| Compound | Space group | Functional | Remark | Total spin moment per formula unit [μB] |
|---|---|---|---|---|
| MnZn | Pm-3m | PBEsol | other calculations of this phase find no net moment | 2.78 |
| Tl3BiS3 | R3m | r²SCAN+rVV10 | - | 0.00 |
| VMoO5 | P4/n | revPBE+D3 | D3 may have made this false; in its own antiferromagnetic order | 0.00 |
| TiAg | Pmma | LDA | - | 0.43 |
| FeBe5 | F-43m | r2SCAN | - | 0.00 |
| HfPd6Sn | P4/mmm | r2SCAN | - | 0.00 |
| NaOH | P21/c | r2SCAN | - | 0.00 |
| BaRh2Ga | P63/mmc | r²SCAN+rVV10 | - | 0.00 |
| GeAs4Te7 | C2/m | optB86b-vdW | - | 0.00 |
| PdAl3 | Cmcm | r2SCAN | - | 0.00 |
| Na4Mg3Te | P321 | r2SCAN | - | 0.00 |
| KCuSc2Te4 | P2/m | r2SCAN | - | 0.00 |